Calculations on FeNi3As2 (P-1) with r²SCAN yield an orbital-resolved DOS at EF for Fe 3d (eV⁻¹ per Fe atom) of 0.66, an orbital-resolved DOS at EF for Ni 3d (eV⁻¹ per Ni atom) of 0.59, an orbital-resolved DOS at EF for As 4s (eV⁻¹ per As atom) of 0.045 and an orbital-resolved DOS at EF for As 4p (eV⁻¹ per As atom) of 0.27.